| compound | space group | theory | ε″ (interband, 3 eV) | ε″ (interband, 5 eV) |
|---|---|---|---|---|
| monoclinic Ta2Ga2Al | C2/c | DFT-r2SCAN | 15 | 14 |